DFT results

We ran r2SCAN+U on ZnCeB5O10 (No. 14) and found that its field gradient Vzz (Zn) is 5.68 ×10²¹ V/m², its field gradient's asymmetry (Zn) is 0.32, its quadrupole coupling size (Zn) is 16.8 MHz and its highest NQR line (Zn) is 4.93 MHz.
When the (110) facet of half-Heusler SnCoTa (NSP calculation) is calculated with DFT-r2SCAN, the surface energy is 2.42 J/m².
We ran r2SCAN+rVV10 on MgCl2·6H2O (C2/m) and found that its electron mass (along b) is 0.47 m_e and its electron mass (across that direction) is 0.46 m_e.
We ran r2SCAN shifted to the HSE06 gap on RuCeRbH6 (No. 216) and found that its onset of direct absorption at 10 per μm is 3.38 eV, its direct absorption at 589 nm is 0.00 per μm and its efficiency of an ideal solar cell 0.5 μm thick by direct absorption is 0.8 %.
We ran DFT-r2SCAN on the (110) facet of MgYb2Si2 (No. 127) (top layer 2 Mg, then Yb and, on the other side, top layer Yb, then Si) and found that its mean surface energy is 1.23 J/m² and its mean tensile surface stress averaged over directions is 0.4 N/m.
We ran r2SCAN+rVV10 on La2PSe (No. 166) and found that its states at the Fermi level is 0.39 per eV per atom.
When iridium dinitride (No. 14) (+2.4% axial strain in the [010] direction) is calculated with SevenNet-l3i5 (machine-learned potential), the energy relative to the unstrained cell is 8.159 meV/atom and the uniaxial stress, positive in tension is 11.43 GPa.
We ran DFT-r2SCAN on Ni2BaSi2 (No. 63) and found that its field gradient Vzz (Ba) is -13.7 ×10²¹ V/m², its field gradient's asymmetry (Ba) is 0.86, its quadrupole coupling size (Ba) is 78.3 MHz, its highest NQR line (Ba) is 43.7 MHz, its field gradient Vzz (Ni) is 2.67 ×10²¹ V/m² and its field gradient's asymmetry (Ni) is 0.20.
When NbCrPt6 (P4/mmm) is calculated with DFT-r2SCAN, the shear modulus is 104 GPa, the Young's modulus is 273 GPa, the Poisson ratio is 0.32, the density is 17.8 g/cm³, the hydrostatic bulk modulus is 248 GPa and the universal anisotropy index is 0.41.
When LaSbTe (No. 62) is calculated with r2SCAN+rVV10, the field gradient Vzz (La) is 2.63 ×10²¹ V/m², the field gradient's asymmetry (La) is 0.26, the quadrupole coupling size (La) is 13.1 MHz, the highest NQR line (La) is 2.78 MHz and the field gradient Vzz (Sb) is -46.4 ×10²¹ V/m².
When ZrAl2 (P6/mmm) (-4.5% uniaxial strain along [1-100]) is calculated with DFT-r2SCAN, the lowest optical phonon at the zone centre (negative if imaginary) is 148.4 cm⁻¹.
We ran DFT-r2SCAN on FeSi-type RuGe and found that its vibrational free energy (50 K) is 36 meV/atom, its vibrational free energy (100 K) is 33 meV/atom, its vibrational free energy (200 K) is 18 meV/atom, its vibrational free energy (298 K) is -8 meV/atom, its vibrational free energy (600 K) is -129 meV/atom and its vibrational free energy (1000 K) is -348 meV/atom.
When GaIr2Y2 (No. 15) is calculated with DFT-r2SCAN, the shear modulus is 38.8 GPa, the Young's modulus is 105 GPa, the Poisson ratio is 0.36, the density is 10.4 g/cm³, the hydrostatic bulk modulus is 121 GPa and the universal anisotropy index is 0.42.
We ran r2SCAN+U on SnCrLi2F6 (No. 1) and found that its energy above hull is 119 meV/atom, its density is 3.79 g/cm³ and its formation energy with spin-orbit coupling is -2.750 eV/atom.
We ran r2SCAN+rVV10 on a film of 1T'-MoTe2(001) on cubic GaSb(110) (remark: this method failed a lab check: work of separation) and found that its work of separation is 0.230 J/m².
When CuHfGe2 (No. 129) is calculated with DFT-r2SCAN, the field gradient Vzz (Hf) is -1.09 ×10²¹ V/m², the field gradient's asymmetry (Hf) is 0.00, the quadrupole coupling size (Hf) is 88.6 MHz, the highest NQR line (Hf) is 19.0 MHz, the field gradient Vzz (Cu) is 1.18 ×10²¹ V/m² and the field gradient's asymmetry (Cu) is 0.00.
We ran r2SCANh on NaLaSSe (R3m) and found that its calculated band gap is 3.24 eV.
We ran DFT-HSE06 on C4H4CdN6S4 (No. 15) and found that its calculated band gap is 3.63 eV.
We ran DFT-r2SCAN on AlNi2Y2 (No. 15) and found that its plasma frequency is 2.91 eV, its rms Fermi velocity is 2.78 ×10⁵ m/s, its resistivity times mean free path is 17.7 ×10⁻¹⁶ Ω m², its lowest plasma frequency is 2.50 eV, its highest plasma frequency is 3.28 eV and its resistivity times mean free path along best axis is 14.9 ×10⁻¹⁶ Ω m².
We ran r2SCAN shifted to the HSE06 gap on Ga2RaGeS6 (No. 1) and found that its onset of direct absorption at 1 per μm is 3.89 eV, its calculated onset above band gap is 0.07 eV, its onset of direct absorption at 10 per μm is 4.05 eV, its direct absorption at 589 nm is 0.00 per μm and its efficiency of an ideal solar cell 0.5 μm thick by direct absorption is 0.1 %.
We ran DFT-r2SCAN on Sn2Ga3CuCa3 (No. 189) and found that its width of hyperbolic range is 0.01 eV and its mean interband ε2 from 800 to 2500 nm is 36.
We ran DFT-r2SCAN on the (102) facet of Ti2Sr2O5 (No. 123) and found that its work function is 3.31 eV.
When Ga3RhCa (No. 107) is calculated with DFT-PBEsol, the density of states within about 0.4 eV of the Fermi level is 0.473 states/eV per atom.
When Mg_i in YO glass (atomic ratio Y:O = 40:60) (site-averaged) is calculated with DFT-HSE06 (remark: this method failed its lab check; a learned potential made the glass), the transition level above valence band (+2/+1) is 4.47 eV, the transition level below conduction band (+2/+1) is 0.73 eV, the transition level above valence band (+1/0) is 4.44 eV, the transition level below conduction band (+1/0) is 0.75 eV, the transition level above valence band (+2/0) is 4.46 eV and the transition level below conduction band (+2/0) is 0.74 eV.